First-principles data

compound, space group, theory, result
orthorhombic LaYO3, Pnma, HSE06, calculated VBM–CBM gap 6.33 eV
CdHg2MgTe4, "I-42m, No. 121", r2SCAN+rVV10 and r2SCAN, stiffness matrix element C11 52.2 GPa; stiffness matrix element C12 37.2 GPa; stiffness matrix element C13 36.7 GPa; stiffness matrix element C33 51.2 GPa; stiffness matrix element C44 18.9 GPa; stiffness matrix element C66 19.2 GPa
VAt2, "P-3m1, No. 164", HSE06, calculated min. direct gap 3.47 eV; calculated band-gap energy (incl. SOC) 3.10 eV
AlMgPSe, "R3m, No. 160", HSE06, heat of formation -0.99 eV per atom